DFT results

wulfenite (lead molybdenum oxide) / r²SCAN / shear modulus G 26.2 GPa / Young's modulus E 70.5 GPa / Poisson's ratio (μ) 0.34 / D_calc 6.79 g/cm^3 / incompressibility K 75.0 GPa / universal anisotropy index A^U 0.86; vs measured: shear modulus = 24.5 GPa (wulfenite, single crystal, 298 K, isotropic average), Young's modulus = 66 GPa, Poisson's ratio = 0.342 (298 K, Hill average from single-crystal elastic constants, ultrasonic pulse), density = 6.7 g/cm³ (tetragonal, 298 K), bulk modulus = 70.8 GPa (wulfenite, single crystal, 298 K, adiabatic)